1. Cs2LiVI6 in P-3m1: r2SCAN+rVV10 unit-cell volume (Z = 1) 383.0 Å³
2. hexagonal NaZnAs in P-6m2, no. 187: DFT (PBEsol) unit-cell volume 67.26 Å³, number of formula units Z 1